Computed values

r2SCAN run on intermetallic SrTaIr2Al (space group I-4m2, no. 119) finished: unscreened Drude ħω_p = 3.32 eV, smallest principal value of unscreened ħω_p = 3.22 eV, lowest-energy plasmon = 15.03 eV, solar absorptance at zero transmittance = 48 %, visible light transmittance of a 10 nm film = 28 %, hyperbolic window width = 0.00 eV
r2SCAN run on intermetallic La3Ru3Zn8 (space group Immm, no. 71) finished: unscreened Drude ħω_p = 3.30 eV, smallest principal value of unscreened ħω_p = 2.56 eV, lowest-energy plasmon = 12.78 eV, −ε_1/ε_2 at 633 nm = 0.38, solar absorptance at zero transmittance = 37 %, visible light transmittance of a 10 nm film = 24 %
r2SCAN run on intermetallic TiNbPd (space group P-3m1, no. 164) finished: unscreened Drude ħω_p = 4.31 eV, smallest principal value of unscreened ħω_p = 3.76 eV, lowest-energy plasmon = 9.49 eV, −ε_1/ε_2 at 633 nm = 0.29, solar absorptance at zero transmittance = 33 %, visible light transmittance of a 10 nm film = 14 %
r2SCAN run on RhPt3Ga (space group Cmcm) finished: unscreened Drude ħω_p = 3.88 eV, smallest principal value of unscreened ħω_p = 1.99 eV, −ε_1/ε_2 at 633 nm = 0.32, solar absorptance at zero transmittance = 32 %, visible light transmittance of a 10 nm film = 15 %, hyperbolic window width = 0.00 eV